DFT results

PBEsol run on trigonal BaSr2As2 (space group #164) (remark: doubtful: two programs disagree under PBEsol) finished: unit cell volume = 176.4 Å³, number of formula units Z = 1
r2SCAN run on monoclinic CaMgLa4Se5S (space group #6) finished: unit cell volume = 316.8 Å³, number of formula units Z = 1
r2SCAN+U+rVV10 run on Li2MoCl6 (space group R-3) finished: unit cell volume (hexagonal axes, 27 atoms) = 577.8 Å³
r2SCAN run on tetragonal Pd8Al (space group #139) finished: unit cell volume (Z = 2) = 265.6 Å³
r2SCAN run on triclinic RhHf7Ti16O48 (space group #1) finished: unit cell volume (72 atoms) = 820.8 Å³
r2SCAN run on cubic Na6VO5Br (space group #216) finished: unit cell volume (52 atoms) = 872.0 Å³
optB86b-vdW run on monoclinic Cs2Ag3H5 (space group #12) finished: unit cell volume (20 atoms) = 372.2 Å³
LDA run on Sc2In2AlN5 (space group R3m) finished: unit cell volume (hexagonal axes, 30 atoms) = 328.5 Å³, volume per atom = 10.95 Å³
r2SCAN run on tetragonal TiAu4 (space group #87) finished: unit cell volume = 169.5 Å³, number of atoms in the cell = 10
MACE-MPA-0 (machine-learned potential) run on monoclinic Sc2Ti4O11 (space group #12) finished: unit cell volume = 413.3 Å³, number of formula units Z = 2
HSE06 run on cubic B2SeS (space group #198) finished: unit cell volume = 197.1 Å³, number of formula units Z = 4
r2SCAN+rVV10 run on ThPd (space group Pnma) finished: unit cell volume (Z = 4) = 192.6 Å³
PBEsol run on orthorhombic Sn2C3Si3 (space group #35) finished: unit cell volume = 248.4 Å³, number of atoms in the cell = 16, volume per atom = 15.52 Å³
GAM run on RuGe2 (space group I4/mcm) finished: unit cell volume (12 atoms) = 185.9 Å³, volume per atom = 15.49 Å³
r2SCAN run on TiSi2 (space group Immm) finished: unit cell volume = 83.57 Å³, number of atoms in the cell = 6
MACE-MPA-0 (machine-learned potential) run on orthorhombic LiSrAs (space group #62) finished: unit cell volume = 279.7 Å³, number of formula units Z = 4, volume per atom = 23.31 Å³
PBE run on tetragonal Hf3Si2 (space group #127) finished: unit cell volume (Z = 2) = 181.3 Å³, volume per atom = 18.13 Å³
LDA run on HfAgGa (space group P-6m2) finished: unit cell volume = 50.70 Å³, number of formula units Z = 1, volume per atom = 16.90 Å³
r2SCAN+rVV10 run on trigonal Ca2LaSb2 (space group #164) finished: unit cell volume = 170.0 Å³, number of atoms in the cell = 5
r2SCAN run on Ta (space group Im-3m) finished: unit cell volume = 36.08 Å³, number of atoms in the cell = 2, volume per atom = 18.04 Å³
LDA run on tetragonal IrAl5 (space group #123) finished: unit cell volume = 91.17 Å³, number of formula units Z = 1
PET-OMAD-S (machine-learned potential) run on hexagonal Y3Rh2CuIn3 (space group #189) finished: unit cell volume = 183.0 Å³, number of formula units Z = 1, volume per atom = 20.33 Å³
r2SCAN+rVV10 run on kesterite copper zinc tin selenide finished: unit cell volume = 364.3 Å³, number of formula units Z = 2, volume per atom = 22.77 Å³
HSEsol run on cubic Ir7In (space group #225) finished: unit cell volume (Z = 4) = 456.5 Å³